crystal, space group, method, result
Pt2Mo2SeTe7, #6, rVV10, unit cell volume 321.2 Å³; number of formula units Z 1
Y6RhS5, #12, r2SCAN, volume of the unit cell 521.3 Å³; number of atoms in the cell 24